1. RhPd2Zn3 in P4/mmm: r2SCAN meta-GGA energy above hull 1 meV/atom, cohesive energy 3.59 eV/atom, states at Fermi level 0.21 per eV per atom, unenhanced Sommerfeld coefficient 3.00 mJ/(mol K²), density 10.36 g/cm³
2. SrMg4Pd in Pmma: r2SCAN meta-GGA energy above hull 3 meV/atom, cohesive energy 2.44 eV/atom, states at Fermi level 0.52 per eV per atom, unenhanced Sommerfeld coefficient 7.32 mJ/(mol K²), density 3.23 g/cm³
3. tetragonal Ir2LaTi2 in I4/mmm: r2SCAN meta-GGA energy above hull 0.0 meV/atom, cohesive energy 6.39 eV/atom, states at Fermi level 0.96 per eV per atom, unenhanced Sommerfeld coefficient 11.35 mJ/(mol K²), density 10.26 g/cm³, formation energy with spin-orbit coupling -0.877 eV/atom
4. tetragonal RuSnZn in I4/mmm: r2SCAN meta-GGA energy above hull 61 meV/atom, cohesive energy 3.79 eV/atom, states at Fermi level 0.56 per eV per atom, unenhanced Sommerfeld coefficient 3.99 mJ/(mol K²), density 9.48 g/cm³, formation energy with spin-orbit coupling -0.108 eV/atom
5. GeIrO4 in Cmmm: r2SCAN meta-GGA energy above hull 99 meV/atom, cohesive energy 5.01 eV/atom, states at Fermi level 0.24 per eV per atom, unenhanced Sommerfeld coefficient 3.42 mJ/(mol K²), density 9.02 g/cm³, formation energy with spin-orbit coupling -1.302 eV/atom
6. monoclinic Au4HfSc in C2/m: r2SCAN meta-GGA energy above hull 0.0 meV/atom, cohesive energy 4.78 eV/atom, states at Fermi level 0.18 per eV per atom, unenhanced Sommerfeld coefficient 2.52 mJ/(mol K²), density 15.29 g/cm³, formation energy with spin-orbit coupling -0.797 eV/atom
7. orthorhombic In2Pd5Zn in Pbam: r2SCAN meta-GGA energy above hull 0.0 meV/atom, cohesive energy 3.92 eV/atom, states at Fermi level 0.22 per eV per atom, unenhanced Sommerfeld coefficient 4.24 mJ/(mol K²), density 10.84 g/cm³
8. rhombohedral CdGa2Li8 in R-3m: r2SCAN meta-GGA energy above hull 11 meV/atom, cohesive energy 1.99 eV/atom, states at Fermi level 0.34 per eV per atom, unenhanced Sommerfeld coefficient 8.9 mJ/(mol K²), density 2.80 g/cm³
9. Y4SiAs2S in P2/m: r2SCAN meta-GGA energy above hull 35 meV/atom, cohesive energy 5.43 eV/atom, states at Fermi level 0.12 per eV per atom, unenhanced Sommerfeld coefficient 2.24 mJ/(mol K²), density 4.89 g/cm³
10. monoclinic MoV10 in C2/m: r2SCAN meta-GGA energy above hull 11 meV/atom, cohesive energy 4.79 eV/atom, states at Fermi level 1.27 per eV per atom, unenhanced Sommerfeld coefficient 32.9 mJ/(mol K²), density 6.73 g/cm³
11. monoclinic LiNa3S6U2 in C2/m: r2SCAN meta-GGA energy above hull 3 meV/atom, cohesive energy 4.50 eV/atom, states at Fermi level 0.18 per eV per atom, unenhanced Sommerfeld coefficient 5.0 mJ/(mol K²), density 4.57 g/cm³, formation energy with spin-orbit coupling -1.715 eV/atom
12. tetragonal CuMo2Rh9 in P4/mmm: r2SCAN meta-GGA energy above hull 18 meV/atom, cohesive energy 5.51 eV/atom, states at Fermi level 0.66 per eV per atom, unenhanced Sommerfeld coefficient 18.5 mJ/(mol K²), density 11.84 g/cm³
13. CoPdO4 in Imm2: r2SCAN+U energy above hull 109 meV/atom, states at Fermi level 0.26 per eV per atom, unenhanced Sommerfeld coefficient 3.72 mJ/(mol K²), density 6.38 g/cm³
14. triclinic CuPd2Zn9 in P-1: r2SCAN meta-GGA energy above hull 76 meV/atom, cohesive energy 2.32 eV/atom, states at Fermi level 0.26 per eV per atom, unenhanced Sommerfeld coefficient 7.4 mJ/(mol K²), density 8.65 g/cm³
15. orthorhombic NbRh5Zr6 in Immm: r2SCAN meta-GGA energy above hull 41 meV/atom, cohesive energy 6.34 eV/atom, states at Fermi level 0.74 per eV per atom, unenhanced Sommerfeld coefficient 21.0 mJ/(mol K²), density 8.92 g/cm³
16. monoclinic Ge2IrMn in C2/m: r2SCAN meta-GGA energy above hull 127 meV/atom, cohesive energy 4.72 eV/atom, states at Fermi level 0.39 per eV per atom, unenhanced Sommerfeld coefficient 3.68 mJ/(mol K²), density 10.45 g/cm³, formation energy with spin-orbit coupling -0.180 eV/atom
17. La5YMg2 in I4/mmm: r2SCAN meta-GGA energy above hull 86 meV/atom, cohesive energy 3.39 eV/atom, states at Fermi level 1.22 per eV per atom, unenhanced Sommerfeld coefficient 23.04 mJ/(mol K²), density 5.10 g/cm³
18. tetragonal BaCa2Mg in P4mm: r2SCAN meta-GGA energy above hull 31 meV/atom, cohesive energy 2.00 eV/atom, states at Fermi level 0.92 per eV per atom, unenhanced Sommerfeld coefficient 8.68 mJ/(mol K²), density 2.36 g/cm³
19. cubic As6La4Rh7 in Im-3m: r2SCAN meta-GGA energy above hull 93 meV/atom, cohesive energy 5.21 eV/atom, states at Fermi level 0.56 per eV per atom, unenhanced Sommerfeld coefficient 22.4 mJ/(mol K²), density 8.94 g/cm³
20. orthorhombic Ag3Ga5 in Imm2: r2SCAN meta-GGA energy above hull 98 meV/atom, cohesive energy 2.76 eV/atom, states at Fermi level 0.31 per eV per atom, unenhanced Sommerfeld coefficient 5.84 mJ/(mol K²), density 7.83 g/cm³
21. trigonal AgIO6Rh in P-31c: r2SCAN meta-GGA energy above hull 49 meV/atom, cohesive energy 3.41 eV/atom, states at Fermi level 0.31 per eV per atom, unenhanced Sommerfeld coefficient 6.66 mJ/(mol K²), density 6.33 g/cm³, formation energy with spin-orbit coupling -0.443 eV/atom
22. monoclinic CoSiTi in P21/m: r2SCAN meta-GGA energy above hull 18 meV/atom, cohesive energy 5.44 eV/atom, states at Fermi level 0.40 per eV per atom, unenhanced Sommerfeld coefficient 2.79 mJ/(mol K²), density 5.80 g/cm³
23. orthorhombic Ba2GePd2 in Fdd2: r2SCAN meta-GGA energy above hull 19 meV/atom, cohesive energy 3.94 eV/atom, states at Fermi level 0.07 per eV per atom, unenhanced Sommerfeld coefficient 0.90 mJ/(mol K²), density 7.08 g/cm³
24. tetragonal Ga2GeTa5 in I4/mcm: r2SCAN meta-GGA energy above hull 0.0 meV/atom, cohesive energy 6.55 eV/atom, states at Fermi level 0.41 per eV per atom, unenhanced Sommerfeld coefficient 7.76 mJ/(mol K²), density 14.01 g/cm³, formation energy with spin-orbit coupling -0.394 eV/atom
25. monoclinic Sc6SiTe5 in C2/m: r2SCAN meta-GGA energy above hull 4 meV/atom, cohesive energy 4.62 eV/atom, states at Fermi level 0.62 per eV per atom, unenhanced Sommerfeld coefficient 17.6 mJ/(mol K²), density 5.21 g/cm³, formation energy with spin-orbit coupling -1.268 eV/atom
26. monoclinic Cr2PaS6Tl3 in C2/m: r2SCAN meta-GGA energy above hull 26 meV/atom, cohesive energy 4.15 eV/atom, states at Fermi level 0.36 per eV per atom, unenhanced Sommerfeld coefficient 10.2 mJ/(mol K²), density 6.72 g/cm³, formation energy with spin-orbit coupling -1.027 eV/atom
27. monoclinic Ag3F6I2Si in C2/m: r2SCAN meta-GGA energy above hull 36 meV/atom, cohesive energy 3.62 eV/atom, states at Fermi level 0.38 per eV per atom, unenhanced Sommerfeld coefficient 10.8 mJ/(mol K²), density 5.41 g/cm³, formation energy with spin-orbit coupling -1.863 eV/atom
28. Y5Mg4Ag in P4/mmm: r2SCAN meta-GGA energy above hull 4 meV/atom, cohesive energy 3.18 eV/atom, states at Fermi level 0.87 per eV per atom, unenhanced Sommerfeld coefficient 20.4 mJ/(mol K²), density 4.02 g/cm³
29. tetragonal Cu3RuZr4 in P4/mmm: r2SCAN meta-GGA energy above hull 56 meV/atom, cohesive energy 5.34 eV/atom, states at Fermi level 0.94 per eV per atom, unenhanced Sommerfeld coefficient 17.76 mJ/(mol K²), density 7.89 g/cm³
30. tetragonal IrSc4Zn3 in P4/mmm: r2SCAN meta-GGA energy above hull 1 meV/atom, cohesive energy 4.07 eV/atom, states at Fermi level 0.65 per eV per atom, unenhanced Sommerfeld coefficient 12.24 mJ/(mol K²), density 6.60 g/cm³, formation energy with spin-orbit coupling -0.607 eV/atom
31. Rb2PuZrSe4 in P2/m: r2SCAN+rVV10 energy above hull 28 meV/atom, cohesive energy 4.44 eV/atom, unenhanced Sommerfeld coefficient 8.16 mJ/(mol K²), density 5.83 g/cm³, formation energy with spin-orbit coupling -1.661 eV/atom
32. orthorhombic Bi2CaO8Pu in Cmmm: r2SCAN meta-GGA energy above hull 70 meV/atom, cohesive energy 4.69 eV/atom, states at Fermi level 0.07 per eV per atom, unenhanced Sommerfeld coefficient 2.0 mJ/(mol K²), density 7.62 g/cm³, formation energy with spin-orbit coupling -1.932 eV/atom